Computed values

DFT-PBEsol run on HgRuTi4 (space group No. 123) finished: net magnetic moment = 0.00 μB per formula unit
DFT (r2SCAN) run on In3ZnZr2 (space group No. 65) finished: net magnetic moment = 0.00 μB per formula unit
r2SCAN+rVV10 run on BaB4S7 (space group Pmn21) finished: net magnetic moment = 0.00 μB per formula unit
r2SCAN+D3(BJ) run on NpI3 (space group Cmcm) (remark: other calculations of this phase find no net moment) finished: net magnetic moment = 4.0 μB per formula unit
MS1 run on CCrNZr (space group No. 160) (remark: not the ground state) finished: net magnetic moment = 2.74 μB per formula unit
r2SCAN+U run on BaSr2Cr2O8 (space group C2) finished: net magnetic moment = 2.00 μB per formula unit
rVV10+SOC run on Cu4FeS4 (space group No. 121) finished: net magnetic moment = 3.99 μB per formula unit
DFT (r2SCAN) run on Fe6Zn2CN (space group C2/m) finished: net magnetic moment = 0.00 μB per formula unit
DFT (r2SCAN) run on CN2Zn (space group No. 166) finished: net magnetic moment = 0.00 μB per formula unit
DFT (r2SCAN) run on AgCo3 (space group No. 221) (remark: another spin order may be lower) finished: net magnetic moment = 5.83 μB per formula unit
DFT (r2SCAN) run on H7MoRb3 (space group No. 42) finished: net magnetic moment = 0.00 μB per formula unit
DFT-PBE run on EuNi2As2 (space group I4/mmm) (remark: other calculations of this phase find no net moment) finished: net magnetic moment = 6.80 μB per formula unit
DFT (r2SCAN) run on Li4TaO4 (space group I4/m) finished: net magnetic moment = 0.00 μB per formula unit
DFT (r2SCAN) run on Co7Ni2 (space group No. 162) finished: net magnetic moment = 14.15 μB per formula unit
DFT (r2SCAN) run on HfPd6Sc (space group No. 225) finished: net magnetic moment = 0.00 μB per formula unit
MS0 run on Cu3MnTi4 (space group No. 123) finished: net magnetic moment = 2.73 μB per formula unit